| crystal | space group | system | functional | remark | result | experiment |
|---|---|---|---|---|---|---|
| TiTa2W3 | Cmm2 | - | r²SCAN | doubtful | resistivity ρ at 300 K 31.2 μΩ·cm | - |
| tetragonal SiSe2 | P-4m2 | - | r²SCAN | - | band gap Eg neglecting spin-orbit coupling (r2SCAN) 1.26 eV | SiSe2 (phase not stated): band gap 2.4 eV |
| orthorhombic Al3Ni3YGd2 | Amm2 | - | r²SCAN | - | ħω_p 2.56 eV; root-mean-square Fermi velocity 2.66 ×10⁵ m/s; ρλ 22.1 ×10⁻¹⁶ Ω m²; minimum plasma energy ħω_p 2.15 eV; ωp,max 3.01 eV; ρλ along the most favorable axis 17.6 ×10⁻¹⁶ Ω m² | - |
| tetragonal GaZnLiF6 | P42nm | - | r²SCAN | - | electric field gradient (EFG) Vzz at lithium nuclei -0.038 ×10²¹ V/m²; electric field gradient asymmetry η at the lithium nucleus 0.98; Li quadrupolar coupling constant CQ (absolute value) 0.037 MHz; maximum lithium nuclear quadrupole resonance (NQR) frequency 0.021 MHz; electric field gradient (EFG) Vzz at zinc nuclei 1.69 ×10²¹ V/m²; electric field gradient asymmetry η at the zinc nucleus 0.07 | - |
| monoclinic VSr2F7 | P21/c | - | r2SCAN+U | - | energy offset ΔE to the next same-spin valence band 0.00 eV; energy separation between the spin-up and spin-down valence-band maxima 2.80 eV | - |
| hexagonal Pb3NiLa5 | P63/mcm | - | r²SCAN | - | enthalpy of formation -0.68 eV per atom | - |
| rhombohedral ZnMg3Se2Te2 | R3m | - | HSE06 | - | cell length a 4.334 Å; lattice parameter c 42.49 Å; ρ 3.974 g/cc; average nearest-neighbour interatomic distance 2.615 Å | - |
| monoclinic AlLaSe2 | Pm | - | r²SCAN | - | electric field gradient (EFG) Vzz at lanthanum nuclei 3.51 ×10²¹ V/m²; electric field gradient asymmetry η at the lanthanum nucleus 0.77; La quadrupolar coupling constant CQ (absolute value) 17.5 MHz; maximum lanthanum nuclear quadrupole resonance (NQR) frequency 3.50 MHz; electric field gradient (EFG) Vzz at aluminum nuclei -3.68 ×10²¹ V/m²; electric field gradient asymmetry η at the aluminum nucleus 0.28 | - |
| monoclinic CuLaSe2 | P2/m | - | r2SCAN+rVV10 | - | n-type DOS effective mass 0.53 m_0; effective density of states in the conduction band at 300 K 9.7e+18 per cm³; energy separation between the two lowest conduction bands 0.47 eV; hole effective mass mp* 0.91 m_0; effective hole mass for density of states calculations 1.0 m_0; effective valence band density of states (300 K) 2.7e+19 per cm³ | - |
| monoclinic Mn5Te8 | C2/m | - | r2SCAN+rVV10 | - | total magnetic moment per atom 1.47 Bohr magnetons per atom | - |
| trigonal HfY2N3 | P-3m1 | - | r²SCAN | - | superconducting transition temperature for μ* = 0.10 1.1 K; superconducting transition temperature for μ* = 0.16 0.11 K | - |
| cubic Nb2Ga2Cu3CaO12 | Pn-3 | - | r²SCAN | - | second-order elastic constant C11 376 GPa; second-order elastic constant C12 138 GPa; second-order elastic constant C44 102 GPa | - |
| tetragonal Co2KSe2 | I4/mmm | - | r²SCAN | - | K 3p PDOS per atom integrated over occupied states 6.0; occupied K 3p band center relative to the valence band maximum -15.04 eV; Co 3d PDOS per atom integrated over occupied states 7.7; occupied Co 3d band center relative to the valence band maximum -2.47 eV; Se 4p PDOS per atom integrated over occupied states 4.9; occupied Se 4p band center relative to the valence band maximum -4.00 eV | - |
| wurtzite BN | - | C_N defect | r2SCAN with HSE06 band edges | - | ε(0/-) − Ev 1.18 eV; Ec − ε(0/-) 5.36 eV | - |
| monoclinic Sn2Na4Ba2SeS5Te2 | Cm | - | HLE16 | doubtful | effective mass of electrons 1.60 m_0 | - |
| tetragonal AgNi2Sc3 | P4/mmm | - | r²SCAN | - | Sc 3d PDOS per atom integrated over occupied states 1.9; centroid of the occupied Sc 3d PDOS (EF = 0) -2.02 eV; Ni 3d PDOS per atom integrated over occupied states 8.9; centroid of the occupied Ni 3d PDOS (EF = 0) -2.13 eV; Ag 4d PDOS per atom integrated over occupied states 9.7; centroid of the occupied Ag 4d PDOS (EF = 0) -5.37 eV | - |